When marcasite-type NiSe₂ is calculated with r2SCAN meta-GGA, the electron mass (along b) is 0.81 m_e, the electron mass (along c) is 1.2 m_e and the electron mass (along a) is 1.7 m_e.

We ran r2SCAN + SOC on YCrTaO6 (space group P-31c) and found that its orbital moments (spins along c, Cr) is -0.022 μB.

When Au1 In3 Pt4 Sr2 (space group P4̄m2) is calculated with r2SCAN meta-GGA (remark: metallic, and in good metals electrons carry most of the heat), the bulk over shear modulus is 4.56, the longitudinal sound speed is 3.30 km/s, the transverse sound speed is 1.36 km/s, the mean sound speed is 1.54 km/s, the Debye temperature is 162 K and the minimum lattice thermal conductivity is 0.42 W/(m K).

When Bi1 O7 Sr4 (space group P2₁) is calculated with r2SCAN and HSE06, the strongest infrared line is 305 cm-1, the strongest infrared line's intensity is 926 km/mol, the total infrared intensity is 6924 km/mol and the highest polar longitudinal frequency is 640 cm-1.